DFT results

[HSE] ZnCd₄S₃Te₂ (#1): theoretical energy gap = 1.7 eV
[DFT-LDA] Rb₂NiBr₅ (#107): theoretical energy gap = 0.0 eV
[HSE] SrMgBe₂H₈ (#147): theoretical energy gap = 5.3 eV
[HSE12s] TaNbPd3 (Cmcm), on the lattice of TaNbAu3: theoretical energy gap = 0.0 eV
[PBEsol0] Pb₃Sn₂ZnS₆ (#12): theoretical energy gap = 1.2 eV
[HISS] Y₄ScS₄ (#87): theoretical energy gap = 0.0 eV
[r²SCAN+SOC] ZrCuPdAu (#47): theoretical energy gap = 0.0 eV
[HSEsol+SOC] TiMoRu3Ir3 (P4mm), on the lattice of TiMoRu3Ni3: theoretical energy gap = 0.0 eV
[DD-PBE0] rhombohedral BiFeO3 (R3c), -1.5% uniaxial strain along [0001], other dimensions held: theoretical energy gap = 2.0 eV
[optPBE-vdW] Sc6In2CN (P4/mmm), +1.5% shear strain between [110] and [001]: theoretical energy gap = 0.0 eV
[HSE] Hf₄Nb₄NiPd₃ (#107): theoretical energy gap = 0.0 eV
[HSE] Ga2NAs (P3m1), +1.5% biaxial strain in the (11-20) plane: theoretical energy gap = 0.0 eV
[MS0] SnSi₅CGe₅ (#156): theoretical energy gap = 0.0 eV
[HSE] LiSrVF6 (P312): theoretical energy gap = 3.7 eV
[HSE] Cu2PdSe3 (C2/m): theoretical energy gap = 0.0 eV
[B3PW91] ordered Sc₀.₅Al₀.₅N (#12), [100] axis strained uniaxially by +2%: theoretical energy gap = 2.2 eV